Computed values

Nb₈MnOs₆ in Cmm2 by GGA-PBE -> volume of the conventional unit cell 982.8 Å³, number of formula units Z 4, volume per atom 16.38 Å³
CSi3 in R3m by CHGNet 0.3.0 (machine-learned potential) -> volume of the conventional unit cell (hexagonal axes) 169.0 Å³, number of formula units Z 3
GaAlIn₃BAs₆ in Cm by HSE06 hybrid DFT -> volume of the conventional unit cell 569.4 Å³, number of formula units Z 2
BaSrBiInS5 in Cmc21 by PET-OMat-S+D3(BJ) (machine-learned potential) -> volume of the conventional unit cell 928.9 Å³, number of formula units Z 4, volume per atom 25.80 Å³
NaAlSe₂ in C2/m by HSE06 hybrid DFT -> volume of the conventional unit cell (16 atoms) 501.5 Å³
Fr₂Cd₂O₃ in C2/m by r2SCAN meta-GGA -> volume of the conventional unit cell 316.4 Å³, number of formula units Z 2, volume per atom 22.60 Å³
MgZnAg₂ in Fm3̄m by PET-MAD-S 1.6 (machine-learned potential) -> volume of the conventional unit cell 264.6 Å³, number of atoms in the cell 16
MgCd in P4/mmm by HSE03+SOC (remark: doubtful: it relaxed to a cell whose proportions differ from the given one's by over 8%) -> volume of the conventional unit cell 42.93 Å³, number of formula units Z 1
Ge₂Si in P3m1 by PET-MAD-S 1.6 (machine-learned potential) -> volume of the conventional unit cell (Z = 2) 131.3 Å³
MgCuZn₄O₆ in P3 by SevenNet-l3i5 (machine-learned potential) -> volume of the conventional unit cell 147.9 Å³, number of atoms in the cell 12, volume per atom 12.32 Å³
Li₄CuPu₃S₈ in R3̄m by r2SCAN meta-GGA -> volume of the conventional unit cell (hexagonal axes) 952.3 Å³, number of formula units Z 3
Fr₂ZnO₂ in I4/mmm by r²SCAN+rVV10 -> volume of the conventional unit cell 275.7 Å³, number of atoms in the cell 10